DFT results

DFT-PBE run on LiAlGe (F-43m) finished: calculated density = 3.25 g/cm^3, energy above the lowest-energy combination of other phases = -106 meV per atom, crystal binding energy relative to isolated atoms = 3.22 eV/atom
r2SCAN+D4 run on SeBrF (P2₁) finished: calculated density = 3.86 g/cm^3, energy above the lowest-energy combination of other phases = 223 meV per atom
DFT-r2SCAN run on Rb₂H₂TeO₅ (P-1) finished: calculated density = 4.12 g/cm^3, crystal binding energy relative to isolated atoms = 3.66 eV/atom
DFT-r2SCAN run on CaOs₂B₂ (Fdd2) finished: calculated density = 10.06 g/cm^3, energy above the lowest-energy combination of other phases = 40 meV per atom, crystal binding energy relative to isolated atoms = 6.45 eV/atom, D(E_F) = 0.20 per eV per atom
r2SCAN+rVV10 run on Hf₅SiBi₃ (P6₃/mcm) finished: calculated density = 13.46 g/cm^3, energy above the lowest-energy combination of other phases = 102 meV per atom, crystal binding energy relative to isolated atoms = 5.46 eV/atom, D(E_F) = 0.48 per eV per atom
DFT-r2SCAN run on LaCo₁₂B₆ (R-3m) finished: calculated density = 7.97 g/cm^3, crystal binding energy relative to isolated atoms = 5.39 eV/atom, D(E_F) = 0.53 per eV per atom
DFT-r2SCAN run on K₂Na₄S₃ (I4/mmm) finished: calculated density = 1.98 g/cm^3, energy above the lowest-energy combination of other phases = 6 meV per atom, crystal binding energy relative to isolated atoms = 2.93 eV/atom
DFT (LDA) run on Y3Ag3Hg2 (P-62m) finished: calculated density = 9.30 g/cm^3, D(E_F) = 0.80 per eV per atom